Computed values

formula & symmetry & functional & cell volume V [Å³] & number of atoms in the cell \\
\hline
cubic titanium niobium nitride Ti$_{7}$NbN$_{8}$ & Fm-3m, #225 & r2SCAN+rVV10 & 613.8 & 64 \\